formula & space group & functional & unit-cell volume [Å³] & number of atoms in the cell \\
\hline
ordered InSbSe$_{0.5}$S$_{0.5}$ & Pm & HSE06+D3 & 195.1 & 6 \\